Calculated properties

Formula & Space group & Method & Remark & Formation energy per atom [eV/atom] & measured \\
\hline
triclinic SrAg(HF$_2$)F$_4$ & P$\bar{1}$, No. 2 & DFT (r2SCAN) & - & -2.33 & - \\
cubic thallium cadmium sulfate & - & optB86b-vdW & - & -1.41 & - \\
tetragonal GaAl$_4$Sb$_5$ & I$\bar{4}$, No. 82 & DFT (LDA) & - & -0.13 & - \\
orthorhombic Ti$_2$As & Pnma, No. 62 & MS0 & - & -0.92 & - \\
tetragonal Ga$_4$PAsSb$_2$ & P$\bar{4}$m2, No. 115 & DFT (r2SCAN) & - & -0.29 & - \\
hexagonal tungsten telluride & P$\bar{6}$2c, No. 190 & r2SCAN+D4 & - & -0.07 & WTe2 (Pmn21): formation enthalpy -38 kJ/mol (single crystal, 298.15 K, fluorine combustion calorimetry) \\
LaCsSe2 & R-3m & DFT (PBEsol) & - & -1.79 & - \\
Ti3ON3 & I-43m & DFT (r2SCAN) & - & -2.08 & - \\
hexagonal Mo$_3$Se$_2$S$_4$ & P$\bar{6}$m2, No. 187 & r2SCAN+rVV10 & - & -0.89 & - \\
tetragonal LiFe$_2$Rh$_2$IrO$_8$ & P4$_3$2$_1$2, No. 96 & r2SCAN+U & - & -1.32 & - \\
tetragonal K$_2$TiCl$_4$F & P4/mmm, No. 123 & r2SCAN+U+rVV10 & - & -2.42 & - \\
TiNbAu & P4/nmm & DFT (LDA) & doubtful: it includes the strain energy of another functional's geometry & -0.32 & - \\
rhombohedral Mg$_2$STe & R3m, No. 160 & DFT (LDA) & - & -1.11 & - \\
triclinic Cs$_3$KAg$_4$O$_4$ & P1, No. 1 & optB86b-vdW & doubtful: it includes the strain energy of another functional's geometry & -0.86 & - \\
trigonal SrCa$_3$Cu$_4$ & P3m1, No. 156 & r2SCAN+rVV10 & - & -0.06 & - \\
trigonal Cu$_2$Al$_7$ & P$\bar{3}$1m, No. 162 & PET-OMat-S (machine-learned potential) & - & -0.05 & - \\